Computed values

[r²SCAN+U] Ca2FeOsO6 [Cm]: unit cell volume (160 atoms) = 1827 Å³
[HSE06] BaSr3Mg2Si4O14 [Cm, no. 8]: cell volume (48 atoms) = 682.6 Å³
[r²SCAN+D3(BJ)] ScSb5Se6Te3 [Cm]: conventional cell volume = 851.9 Å³, number of formula units Z = 2, volume per atom = 28.40 Å³
[r2SCAN] Mg4Pd3Pt [R-3m, no. 166]: volume of the unit cell (hexagonal axes) = 374.6 Å³, number of atoms in the cell = 24, volume per atom = 15.61 Å³
[BEEF-vdW] PtSn2S5Se [P3m1] (remark: doubtful: it relaxed to a cell whose proportions differ from the given one's by over 8%): conventional cell volume = 222.9 Å³, number of atoms in the cell = 9
[PBEsol] BaMg6Al2 [P4/mmm, no. 123]: unit-cell volume (9 atoms) = 222.5 Å³
[HSE06] Heusler Rh2MnSn: unit cell volume = 245.1 Å³, number of atoms in the cell = 16
[r2SCAN] Ni2RuSe6 [Pca21]: cell volume (36 atoms) = 650.5 Å³
[PBEsol+D3] Ba2AuP [Fm-3m, no. 225]: cell volume V (16 atoms) = 460.5 Å³
[LDA] Pb3Sb [Pmmm, no. 47]: unit cell volume = 113.1 Å³, number of formula units Z = 1
[PET-OMat-S+D3(BJ) (machine-learned potential)] SrLi2GeS2Se2 [C2, no. 5]: unit cell volume = 349.9 Å³, number of atoms in the cell = 16
[Stillinger-Weber (force field)] Zn3S2Se [P63mc]: conventional cell volume = 250.5 Å³, number of atoms in the cell = 12
[r2SCAN] PtPd3Mn4 [I4/mmm, no. 139]: unit cell volume (16 atoms) = 237.5 Å³
[MACE-MPA-0 (machine-learned potential)] Ru2Si [Fm-3m]: unit-cell volume (12 atoms) = 181.9 Å³
[PBE] Li2H2AsCl [Pmm2, no. 25]: unit-cell volume = 99.32 Å³, number of formula units Z = 1, volume per atom = 16.55 Å³
[MS2] Si3Ge5 [Pm, no. 6]: cell volume V = 174.2 Å³, number of formula units Z = 1, volume per atom = 21.77 Å³
[r2SCAN] CsAgAs2O6 [P1, no. 1]: unit cell volume = 179.5 Å³, number of formula units Z = 1
[r2SCAN] Pb2ReO4 [Pbam]: cell volume (Z = 4) = 452.2 Å³
[r²SCANh] Be2VN3 [Cmc2_1, no. 36]: unit cell volume (24 atoms) = 206.2 Å³, volume per atom = 8.590 Å³
[PBE] Ga2AlP2Sb [I-4m2, no. 119]: unit cell volume = 283.0 Å³, number of formula units Z = 2
[rVV10] Sb4SSe3Te2 [R3m]: volume of the unit cell (hexagonal axes) = 885.3 Å³, number of formula units Z = 3
[PET-MAD-S 1.6 (machine-learned potential)] RuRhPt2Al4 [P4mm, no. 99]: cell volume V = 110.6 Å³, number of formula units Z = 1
[PBEsol] CuMnSb [I-4m2]: unit cell volume = 108.7 Å³, number of atoms in the cell = 6
[r2SCAN] tin disulfide [I4/mcm, no. 140]: unit cell volume = 271.4 Å³, number of formula units Z = 4, volume per atom = 22.61 Å³